DFT results

We ran r2SCAN meta-GGA on Sc2TiAlN (space group P4/mmm, tetragonal) and found that its log moment slope with log volume is 4.09 and its hydrostatic bulk modulus is 124 GPa.

We ran r2SCAN+U on CoGa2F9 (space group C2/m, monoclinic) and found that its log moment slope with log volume is 0.00 and its hydrostatic bulk modulus is 109 GPa.

When Y2FePt3Si4 (space group P-4m2, tetragonal) is calculated with r2SCAN meta-GGA, the log moment slope with log volume is 3.30 and the hydrostatic bulk modulus is 141 GPa.

When FeNi5Zn4 (space group P4/mmm) is calculated with r2SCAN meta-GGA, the log moment slope with log volume is 0.78 and the hydrostatic bulk modulus is 169 GPa.

We ran r2SCAN meta-GGA on ScZrCoSi2 (space group C2/m, monoclinic) and found that its log moment slope with log volume is 4.93 and its hydrostatic bulk modulus is 141 GPa.

When TaCr2B4 (space group Immm, orthorhombic) is calculated with r2SCAN meta-GGA, the log moment slope with log volume is 3.55 and the hydrostatic bulk modulus is 238 GPa.

When CrBe12 (space group I4/mmm, tetragonal) is calculated with r2SCAN meta-GGA, the log moment slope with log volume is 1.75 and the hydrostatic bulk modulus is 120 GPa.

We ran r2SCAN meta-GGA on Co5Ir3 (space group Cmmm, orthorhombic) and found that its log moment slope with log volume is 0.61 and its hydrostatic bulk modulus is 239 GPa.

When Mn2Co4GaSi (space group R-3m) is calculated with r2SCAN meta-GGA, the log moment slope with log volume is 0.47 and the hydrostatic bulk modulus is 217 GPa.

When Ti2TaO6 (space group P42nm, tetragonal) is calculated with r2SCAN+U, the log moment slope with log volume is 0.21 and the hydrostatic bulk modulus is 229 GPa.

We ran r2SCAN meta-GGA on VCrIr2 (space group P4/mmm, tetragonal) and found that its log moment slope with log volume is 1.66 and its hydrostatic bulk modulus is 265 GPa.

We ran r2SCAN meta-GGA on Cu3CrTe2S2 (space group Cmm2, orthorhombic) and found that its log moment slope with log volume is -0.20 and its hydrostatic bulk modulus is 37.5 GPa.

When NiPtCrO6 (space group P-31c, trigonal) is calculated with r2SCAN+U, the log moment slope with log volume is 0.36 and the hydrostatic bulk modulus is 163 GPa.

When BaCoRuGe2 (space group I-4m2, tetragonal) is calculated with r2SCAN meta-GGA, the log moment slope with log volume is 15.9 and the hydrostatic bulk modulus is 58.8 GPa.

When VCuSn2 (space group P4/nmm, tetragonal) is calculated with r2SCAN meta-GGA, the log moment slope with log volume is 1.12 and the hydrostatic bulk modulus is 78.8 GPa.

We ran r2SCAN meta-GGA on Hf4FeNi (space group I422, tetragonal) and found that its log moment slope with log volume is 5.86 and its hydrostatic bulk modulus is 126 GPa.

We ran r2SCAN meta-GGA on TiCoRuZn (space group P4mm, tetragonal) and found that its log moment slope with log volume is 2.45 and its hydrostatic bulk modulus is 178 GPa.

When Sc5Co4In (space group P4/mmm) is calculated with r2SCAN meta-GGA, the log moment slope with log volume is 1.66 and the hydrostatic bulk modulus is 91.2 GPa.

When Ti5Ta2Nb4 (space group C2/m) is calculated with r2SCAN meta-GGA, the log moment slope with log volume is 6.14 and the hydrostatic bulk modulus is 132 GPa.

When HfFe2P2 (space group P-3m1, trigonal) is calculated with r2SCAN meta-GGA, the log moment slope with log volume is 2.51 and the hydrostatic bulk modulus is 127 GPa.

We ran r2SCAN meta-GGA on Mn2Pd3Cu (space group Pmmm) and found that its log moment slope with log volume is 0.37 and its hydrostatic bulk modulus is 149 GPa.

We ran r2SCAN meta-GGA on Ti6NiIn2 (space group P-62m, hexagonal) and found that its log moment slope with log volume is 1.83 and its hydrostatic bulk modulus is 110 GPa.

When FeNbO3F (space group P21/m, monoclinic) is calculated with r2SCAN+U, the log moment slope with log volume is 0.03 and the hydrostatic bulk modulus is 115 GPa.

We ran r2SCAN meta-GGA on Co5Ni2Ga (space group Amm2, orthorhombic) and found that its log moment slope with log volume is 0.65 and its hydrostatic bulk modulus is 204 GPa.

When MnCoIrGa (space group F-43m, cubic) is calculated with r2SCAN meta-GGA, the log moment slope with log volume is 0.73 and the hydrostatic bulk modulus is 187 GPa.

When TmFe2Si2 (space group I4/mmm, tetragonal) is calculated with r2SCAN meta-GGA (remark: 4f moments left out), the log moment slope with log volume is 0.76 and the hydrostatic bulk modulus is 131 GPa.

When Mn5B3 (space group I4/mcm) is calculated with r2SCAN meta-GGA, the log moment slope with log volume is 2.09 and the hydrostatic bulk modulus is 193 GPa.

When ScZr2Mn9 (space group C2, monoclinic) is calculated with r2SCAN meta-GGA, the log moment slope with log volume is 1.05 and the hydrostatic bulk modulus is 69.7 GPa.

We ran r2SCAN meta-GGA on Nd3Co11B4 (space group P6/mmm, hexagonal) (remark: 4f moments left out) and found that its log moment slope with log volume is 1.63 and its hydrostatic bulk modulus is 165 GPa.

When TlV4O10 (space group P-1, triclinic) is calculated with r2SCAN+U, the log moment slope with log volume is 0.12 and the hydrostatic bulk modulus is 46.1 GPa.

When Sr2RhHfO6 (space group C2/m, monoclinic) is calculated with r2SCAN meta-GGA, the log moment slope with log volume is 0.13 and the hydrostatic bulk modulus is 177 GPa.

We ran r2SCAN meta-GGA on CaY2 (space group I4/mmm, tetragonal) and found that its log moment slope with log volume is -0.26 and its hydrostatic bulk modulus is 29.1 GPa.